r²SCAN predicts that Sc2ZrAu6 [C2/m] has an energy above hull (E_hull) of 92 meV atom⁻¹, a cohesive energy (E_coh) of 4.52 eV/atom, a DOS at the Fermi level of 0.34 per eV per atom, a Sommerfeld constant without mass enhancement of 7.29 mJ/(mol K²), a density ρ of 13.45 g/cm3 and a formation enthalpy with spin-orbit coupling of -0.735 eV/atom. r²SCAN+rVV10 predicts that Y6SnSe5 [C2/m] has an energy above hull (E_hull) of 4 meV atom⁻¹, a cohesive energy (E_coh) of 5.46 eV/atom, a DOS at the Fermi level of 0.39 per eV per atom, a Sommerfeld constant without mass enhancement of 10.9 mJ/(mol K²), a density ρ of 5.86 g/cm3 and a formation enthalpy with spin-orbit coupling of -1.875 eV/atom. r²SCAN gives Ag2FeGeS4 [I-4] a constant-volume heat capacity at 50 K of 64.0 J/(mol K), a constant-volume heat capacity at 100 K of 114.4 J/(mol K), a constant-volume heat capacity at 200 K of 164.8 J/(mol K), a constant-volume heat capacity at 298 K of 182.4 J/(mol K), a constant-volume heat capacity at 600 K of 195.2 J/(mol K) and a constant-volume heat capacity at 1000 K of 197.6 J/(mol K). r²SCAN gives MoMnGaN [P-3m1] an energy above hull (E_hull) of 121 meV atom⁻¹, a cohesive energy (E_coh) of 4.43 eV/atom, a DOS at the Fermi level of 0.56 per eV per atom, a Sommerfeld constant without mass enhancement of 5.32 mJ/(mol K²) and a density ρ of 7.99 g/cm3. r²SCAN predicts that UNi4Al [F-43m] has an energy above hull (E_hull) of 57 meV atom⁻¹, a cohesive energy (E_coh) of 4.95 eV/atom, a DOS at the Fermi level of 0.53 per eV per atom, a Sommerfeld constant without mass enhancement of 7.50 mJ/(mol K²), a density ρ of 10.34 g/cm3 and a formation enthalpy with spin-orbit coupling of -0.365 eV/atom. GGA-PBEsol predicts that Ti2Ga [P6_3/mmc] has a lowest zone-center optical phonon frequency (negative if imaginary) of 102.9 cm-1, a direction-averaged CLTE at room temperature of 9.711 ppm/°C, a heat-capacity-weighted average of the mode Grüneisen parameters at room temperature of 1.497, a constant-pressure heat capacity at room temperature of 72.39 J/(mol K) and an entropy at 298.15 K of 89.04 J/(mol K). r²SCAN gives Sr3Au4Zn2 [C2/m] an energy above hull (E_hull) of 0.0 meV atom⁻¹, a cohesive energy (E_coh) of 3.14 eV/atom, a DOS at the Fermi level of 0.46 per eV per atom, a Sommerfeld constant without mass enhancement of 9.72 mJ/(mol K²), a density ρ of 8.89 g/cm3 and a formation enthalpy with spin-orbit coupling of -0.694 eV/atom. r²SCAN predicts that YSc2In9 [P4/mmm] has an energy above hull (E_hull) of 2 meV atom⁻¹, a cohesive energy (E_coh) of 3.25 eV/atom, a DOS at the Fermi level of 0.48 per eV per atom, a Sommerfeld constant without mass enhancement of 13.7 mJ/(mol K²) and a density ρ of 7.19 g/cm3. r²SCAN predicts that Mg2NiCu3 [R-3m] has an energy above hull (E_hull) of 0.0 meV atom⁻¹, a cohesive energy (E_coh) of 3.43 eV/atom, a DOS at the Fermi level of 0.33 per eV per atom, a Sommerfeld constant without mass enhancement of 4.62 mJ/(mol K²) and a density ρ of 6.02 g/cm3. PBEsol+DMFT predicts that VFeSb [P6_3/mmc] has a Sommerfeld constant of 16.992 mJ/(mol K²). PBEsol+DMFT predicts that Ca2Ni2O5 [P4/mmm] (+3.6% biaxial strain in (110), no Poisson relaxation) (remark: doubtful: differences from other cells or methods may come from unequal k-meshes, smearings or other settings) has a Sommerfeld constant of 26.982 mJ/(mol K²). r²SCAN gives MgGaF6 [Fm-3m] a phonon entropy at 50 K of 20.8 J/(mol K), a phonon entropy at 100 K of 68.0 J/(mol K), a phonon entropy at 200 K of 152.8 J/(mol K), a phonon entropy at 298 K of 216.8 J/(mol K), a phonon entropy at 600 K of 344.0 J/(mol K) and a phonon entropy at 1000 K of 443.2 J/(mol K). r²SCAN predicts that FePt2 [P-62m] has an energy above hull (E_hull) of 41 meV atom⁻¹, a cohesive energy (E_coh) of 5.61 eV/atom, a DOS at the Fermi level of 0.55 per eV per atom, a Sommerfeld constant without mass enhancement of 3.93 mJ/(mol K²), a density ρ of 17.08 g/cm3 and a formation enthalpy with spin-orbit coupling of -0.247 eV/atom. PBEsol+DMFT predicts that NbCoNiAl [F-43m] has a Sommerfeld constant of 18.740 mJ/(mol K²). PBEsol+DMFT gives Sc4IrCo3 [P4/mmm] a Sommerfeld constant of 12.640 mJ/(mol K²). r²SCAN predicts that Y3Mg2Ir3Zn [Amm2] has an energy above hull (E_hull) of 10 meV atom⁻¹, a cohesive energy (E_coh) of 5.01 eV/atom, a DOS at the Fermi level of 0.44 per eV per atom, a Sommerfeld constant without mass enhancement of 9.45 mJ/(mol K²), a density ρ of 8.88 g/cm3 and a formation enthalpy with spin-orbit coupling of -0.691 eV/atom.